{"formula": "monoclinic B₄C", "sg": "Cm, No. 8", "case": "electrons in the conduction band", "xc": "PBEsol on HSE06 bands", "remark": "Along at least one direction, the mobility isn't converged; The power factor isn't converged with the carriers' mesh of wavevectors", "effective DOS N_eff (T = 300 K) [×10¹⁹ per cm³]": 5.0, "modelled thermopower at 300 K for a carrier density of 1 × 10¹⁸ cm⁻³ [μV/K]": -530, "modeled maximum power factor at 300 K [μW/(cm K²)]": 97, "electronic part of the relative permittivity (ε_el)": 6.40, "static dielectric constant": 7.6, "energy of the highest-frequency phonon mode [meV]": 206}